Within r²SCAN+rVV10, Bi₂InNa₃ in P2₁/c is found to have a unit cell volume (72 atoms) of 2136 Å³ and a volume per atom of 29.66 Å³.

InAl2F7 in Pmc21 was studied in DFT-r2SCAN, where its unit cell volume (20 atoms) equals 250.0 Å³ and its volume per atom equals 12.50 Å³.

Within DFT (LDA), HfVS₄ in C2/m (remark: doubtful) is found to have a unit cell volume (12 atoms) of 214.8 Å³ and a volume per atom of 17.90 Å³.

NbK₃O₈ in I4̄2m was studied in DFT-r2SCAN, where its unit cell volume (Z = 2) equals 359.8 Å³.

Within PET-OMat-S (machine-learned potential), ZrSrTe₃ in P6₃/mmc is found to have a unit cell volume (Z = 2) of 337.9 Å³.

In₈Se₅S₃ in Cm was studied in HSE06+D3, where its unit cell volume equals 930.8 Å³ and its number of formula units Z equals 2.

beta-silver monoiodide in P6₃mc was studied in r²SCAN+rVV10, where its unit cell volume equals 139.2 Å³ and its number of formula units Z equals 2.

Tl₄CsI₅ in P4/m was studied in r²SCAN+rVV10, where its unit cell volume equals 385.4 Å³ and its number of atoms in the cell equals 10.